{"compound": "K2PtF6", "space_group": "P-3m1", "method": "vdW-DF-cx", "volume of the conventional unit cell (9 atoms) [Å³]": 134.9}
{"compound": "Pt3Si", "space_group": "C2/m", "method": "DFT-r2SCAN", "volume of the conventional unit cell (16 atoms) [Å³]": 238.2, "volume per atom [Å³]": 14.89}
{"compound": "Ti2N2ClBr", "space_group": "Pmm2", "method": "PBE+D3(BJ)", "volume of the conventional unit cell [Å³]": 103.7, "number of formula units Z": 1}
{"compound": "Pb₂Se₃", "space_group": "#167", "method": "rev-vdW-DF2", "volume of the conventional unit cell (hexagonal axes, Z = 6) [Å³]": 936.7, "volume per atom [Å³]": 31.22}
{"compound": "TiSiC₂", "space_group": "#156", "method": "MACE-MPA-0+D3(BJ) (machine-learned potential)", "volume of the conventional unit cell (4 atoms) [Å³]": 45.38}
{"compound": "Al₂PAs", "space_group": "#160", "method": "PW91", "volume of the conventional unit cell (hexagonal axes) [Å³]": 265.6, "number of formula units Z": 3}
{"compound": "In5P4As", "space_group": "I-4", "method": "DFT-r2SCAN", "volume of the conventional unit cell [Å³]": 525.6, "number of formula units Z": 2}
{"compound": "OsTcHf₂", "space_group": "#225", "method": "DFT-r2SCAN", "volume of the conventional unit cell (16 atoms) [Å³]": 273.1}
{"compound": "L12-ordered Fe₃Pt", "method": "revPBE", "volume of the conventional unit cell (Z = 1) [Å³]": 53.29}
{"compound": "B₄N₃As", "space_group": "#156", "method": "DFT-r2SCAN", "volume of the conventional unit cell [Å³]": 60.53, "number of formula units Z": 1}
{"compound": "RuHfSi", "space_group": "#62", "method": "DFT-PBEsol", "volume of the conventional unit cell (12 atoms) [Å³]": 186.2}
{"compound": "AlBN2", "space_group": "P-4m2", "method": "DFT-PBEsol", "volume of the conventional unit cell (Z = 1) [Å³]": 32.27}
{"compound": "Al₃WSc₂", "space_group": "#212", "method": "DFT-r2SCAN", "volume of the conventional unit cell (Z = 4) [Å³]": 434.9}
{"compound": "GaTiBr₆", "space_group": "#148", "method": "DFT-HSE06", "volume of the conventional unit cell (hexagonal axes) [Å³]": 660.3, "number of formula units Z": 3}
{"compound": "CSi₃O₈", "space_group": "#65", "method": "DFT-PBE", "volume of the conventional unit cell [Å³]": 186.4, "number of formula units Z": 2}
{"compound": "SnGe2Si2", "space_group": "Imm2", "method": "optPBE-vdW", "volume of the conventional unit cell (20 atoms) [Å³]": 496.7}